DFT results

SrSc2O4 (space group Pnma), Sc vacancy, site 4c at 0.07 0.25 0.39, in the growth that favours it most by r2SCAN with HSE06 band edges (remark: further charges may be stable) => formation energy with Fermi level at valence band top (charge +1) 4.17 eV, formation energy with Fermi level at valence band top (charge 0) 5.29 eV, formation energy with Fermi level at valence band top (charge -1) 6.23 eV, formation energy with Fermi level at valence band top (charge -2) 6.99 eV, formation energy with Fermi level at valence band top (charge -3) 8.96 eV
palmierite (K2Pb(SO4)2), N_{O} defect, 6c position, (x, y, z) = (0, 0, 0.33), growth chemical potentials minimizing the defect's E_form by r2SCAN with HSE06 band edges => formation energy with Fermi level at valence band top (charge +3) 0.63 eV, formation energy with Fermi level at valence band top (charge +2) 0.59 eV, formation energy with Fermi level at valence band top (charge +1) 2.12 eV, formation energy with Fermi level at valence band top (charge 0) 3.72 eV, formation energy with Fermi level at valence band top (charge -1) 5.82 eV
K2MgH4 (space group I4/mmm), Zn on Mg's site, in equilibrium with the phases into which the crystal would decompose by r2SCAN with HSE06 band edges => formation energy with Fermi level at valence band top (charge +2) -1.57 eV, formation energy with Fermi level at valence band top (charge 0) 1.47 eV, formation energy with Fermi level at valence band top (charge -1) 6.09 eV, formation energy with Fermi level at valence band top (charge -2) 10.70 eV
Ba7Zr(BO3)6 (space group R-3), H_{i} defect, at the chemical potential limit most favorable to the defect by r2SCAN with HSE06 band edges => formation energy with Fermi level at valence band top (charge +1) -1.52 eV, formation energy with Fermi level at valence band top (charge -1) 5.18 eV
ZnSeO3 (space group Pnma), Va_{O} defect, 8d (0.19, 0.08, 0.37), at the defect's most favourable chemical potentials by r2SCAN with HSE06 band edges (remark: further charges may be stable) => formation energy with Fermi level at valence band top (charge +2) -2.12 eV, formation energy with Fermi level at valence band top (charge +1) -0.52 eV, formation energy with Fermi level at valence band top (charge 0) 1.50 eV, formation energy with Fermi level at valence band top (charge -1) 5.27 eV, formation energy with Fermi level at valence band top (charge -2) 8.13 eV
baddeleyite (ZrO2), Va_{O} defect, site 4e, (x, y, z) = (0.43, 0.17, 0.66), μ limit with the lowest defect E_form by r2SCAN with HSE06 band edges (remark: further charges may be stable) => formation energy with Fermi level at valence band top (charge +2) -6.51 eV, formation energy with Fermi level at valence band top (charge +1) -2.96 eV, formation energy with Fermi level at valence band top (charge 0) 1.12 eV
Li8PbO6 (space group R-3), Cr on Li's site, site 18f at 0.02 0.37 0.88, in the growth that favours it most by r2SCAN with HSE06 band edges (remark: further charges may be stable) => formation energy with Fermi level at valence band top (charge -1) 8.18 eV, formation energy with Fermi level at valence band top (charge -2) 12.15 eV, formation energy with Fermi level at valence band top (charge -3) 16.05 eV
Zr3O3N2 (space group Cm), O_{i} defect, at the chemical potential limit most favorable to the defect by r2SCAN with HSE06 band edges (remark: further charges may be stable) => formation energy with Fermi level at valence band top (charge -2) 6.80 eV
CuPt-ordered InGaP2 (space group R3m), C on P's site, site 3a at 0 0 0.62, in the growth that favours it most by r2SCAN with HSE06 band edges => formation energy with Fermi level at valence band top (charge 0) 2.43 eV, formation energy with Fermi level at valence band top (charge -1) 2.47 eV
BiSiSe3 (space group R-3), O_{Se} defect, at the chemical potential limit most favorable to the defect by r2SCAN+rVV10 with HSE06 band edges (remark: further charges may be stable) => formation energy with Fermi level at valence band top (charge 0) 2.00 eV, formation energy with Fermi level at valence band top (charge -2) 3.83 eV
La3GaO6 (lanthanum gallium oxide) (space group Cmc21), H_{i} defect, at the chemical potential limit most favorable to the defect by r2SCAN with HSE06 band edges => formation energy with Fermi level at valence band top (charge +1) -2.14 eV, formation energy with Fermi level at valence band top (charge -1) 4.93 eV
IrP2 (iridium phosphide) (space group P21/c), Se_{P} defect, site 4e, (x, y, z) = (0.34, 0.62, 0.13), μ limit with the lowest defect E_form by r2SCAN with HSE06 band edges (remark: further charges may be stable) => formation energy with Fermi level at valence band top (charge +1) -0.11 eV, formation energy with Fermi level at valence band top (charge 0) 1.02 eV